| crystal | symmetry | case | method | remark | result |
|---|---|---|---|---|---|
| AlBe2Zr2 | P4/mbm | - | DFT (r2SCAN) | - | resistivity times mean free path along worst axis 16.8 ×10⁻¹⁶ Ω m² |
| GePd3Y4 | Pmm2 | neutral vacant Ge site, 32-atom cell | DFT (r2SCAN) | - | mean outward shift of the defect site's first shell of neighbours 0.026 Å; largest shift of a host atom 0.134 Å |
| F2I2Tc | Immm | - | r2SCAN+rVV10 | - | sizes of spin moments (with spin-orbit coupling, Tc) 1.31 μB |
| LiScCuAl | F-43m | - | DFT (r2SCAN) | - | net magnetic moment 0.0 μB per atom |
| Bi12CaPt4 | Im-3 | - | r2SCAN+rVV10 | metallic, and in good metals electrons carry most of the heat | bulk over shear modulus 4.25; longitudinal sound speed 2.97 km/s; transverse sound speed 1.26 km/s; mean sound speed 1.42 km/s; Debye temperature 138 K; minimum lattice thermal conductivity 0.33 W/(m K) |
| Cd2Cl6Mg | C2/m | ultrathin sheet, 2 layers | rVV10 | - | cleavage energy 0.2 J/m² |
| Ca3La2 | R-3m | at 4 GPa | DFT (r2SCAN) | - | density of states within about 0.2 eV of the Fermi level 1.207 states/eV per atom |
| B1 BaO | - | at 8 GPa | rigid-ion Morse (force field) | - | volume 19 Å³ per atom |
| C7H4Cu2N6 | P212121 | - | r2SCAN+rVV10 shifted to the HSE06 gap | - | onset of direct absorption at 1 per μm 3.03 eV; calculated onset above band gap 0.00 eV; onset of direct absorption at 10 per μm 3.43 eV; direct absorption at 589 nm 0.00 per μm; efficiency of an ideal solar cell 0.5 μm thick by direct absorption 3.8 % |
| Bi2SSe2 | R3m | - | GW (G0W0@r2SCAN) | - | calculated least direct gap 1.12 eV; quasiparticle weight at valence top 0.75; quasiparticle weight at conduction bottom 0.79; calculated band gap with spin-orbit coupling 0.47 eV; calculated least direct gap with spin-orbit coupling 0.47 eV |
| La2NTl | Cmcm | (1 3 0) face | DFT (r2SCAN) | - | surface energy 0.8 J/m² |
| Cs2SeO3 | P-3m1 | - | DFT (r2SCAN) | - | energy above hull 0.0 meV/atom; cohesive energy 3.65 eV/atom; density 4.33 g/cm³ |